Calculated properties

GGA-PBEsol gives Cd4Mg2S2Se3Te (Cm) a unit-cell volume of 655.6 Å³ and a number of formula units Z of 2.
vdW-DF-cx gives cubic diamond (carbon) a volume of the conventional unit cell (8 atoms) of 45.73 Å³.
r2SCAN+rVV10 gives P28S5 (Pc) a volume of the unit cell of 1429 Å³, a number of atoms in the cell of 66 and a volume per atom of 21.65 Å³.
MACE-MPA-0 (machine-learned potential) predicts that double perovskite Ba2ScNbO6 (Fm-3m) has a conventional cell volume (40 atoms) of 577.4 Å³ and a volume per atom of 14.44 Å³.